Simulation summary

r2SCAN meta-GGA run on rhombohedral ordered LiBa0.5Ca0.5H3 (R3) finished: calculated band gap = 2.87 eV
r2SCAN meta-GGA run on hexagonal Sc2TcRu3 intermetallic (P63/mmc) finished: calculated density = 8.35 g/cm3, cohesive energy (E_coh) = 5.92 eV per atom, Fermi-level density of states = 0.987 per eV per atom
r2SCAN meta-GGA run on cubic titanium manganese antimonide (TiMnSb) (F-43m) finished: V/N = 19.8 Å3/atom
r²SCAN+U run on CsMgFeF6 (Imma) finished: net magnetization = 0.00 μB/atom
r2SCAN meta-GGA run on hexagonal TiAl2 intermetallic (P6/mmm) finished: calculated density = 3.54 g/cm3, formation energy with respect to competing phases = 131 meV per atom, cohesive energy (E_coh) = 4.30 eV per atom, Fermi-level density of states = 0.78 per eV per atom; vs lab value: TiAl2 (I41/amd): density = 3.512 g/cm³ (X-ray density)
r2SCAN meta-GGA run on RbMnCrSe2 (I-4m2) finished: calculated density = 4.66 g/cm3, cohesive energy (E_coh) = 3.50 eV per atom
DFT (PBEsol) run on Ca3S2F2 (R-3m) finished: calculated density = 2.86 g/cm3
HSE06@PBE run on monoclinic MgCN2 (magnesium cyanamide) (C2/m) finished: calculated band gap = 5.03 eV
r2SCAN meta-GGA run on triclinic Cr2H6MnO12V3 (P1) finished: calculated density = 4.31 g/cm3, formation energy with respect to competing phases = 20 meV per atom, cohesive energy (E_coh) = 4.97 eV per atom
PBEsol+DMFT at 600 K, paramagnetic run on AcNiO3 (Pm-3m) finished: mass renormalisation factor within DMFT = 2.6, DMFT electronic specific heat coefficient per formula unit = 7.9 mJ/(mol K²), maximum instantaneous local moment along a single axis (DMFT) = 1.34 Bohr magnetons, maximum persistent local magnetic moment along one axis in the paramagnetic state (DMFT) = 0.5 Bohr magnetons, charge gap of the paramagnetic DMFT solution = 0.0 eV
r2SCAN meta-GGA run on orthorhombic potassium zinc molybdenum fluoride (KZnMoF6) (Pmma) finished: calculated density = 3.87 g/cm3, cohesive energy (E_coh) = 4.18 eV per atom
PET-MAD-S 1.6 (machine-learned potential) run on beta-BaCu2S2, +3% equibiaxial strain in (001) finished: strain energy = 11.80 meV per atom, average in-plane normal stress (+ tensile, − compressive) = 3.079 GPa